Computed values

Compound & Symmetry & Case & Method & Result \\
\hline
tetragonal Al4 Fe1 Pd3 & P4/mmm & - & SOGGA & density of states within about 0.2 eV of the Fermi energy 0.379 states/eV per atom; Voigt–Reuss–Hill shear modulus 81.29 GPa; Young's modulus (Voigt–Reuss–Hill average) 212.1 GPa; c$_{11}$ 258.4 GPa; c$_{12}$ 136.8 GPa; c$_{13}$ 149.5 GPa \\
orthorhombic Cu2 Ge1 S3 & Imm2 & - & DFT-r2SCAN & density of states within about 0.2 eV of the Fermi energy 0.062 states/eV per atom \\
rhombohedral Co2 In2 Ni1 & R3m & on the lattice of Co2NiAl2 & AM05 & density of states within about 0.2 eV of the Fermi energy 1.168 states/eV per atom; spin polarisation in the vicinity of the Fermi level -59.26 %; largest atomic spin magnetic moment 0.925 μ_B \\
tetragonal Cs1 Fe2 P2 & I4/mmm & on the lattice of CsFe2As2 & optB88-vdW & density of states within about 0.2 eV of the Fermi energy 1.024 states/eV per atom \\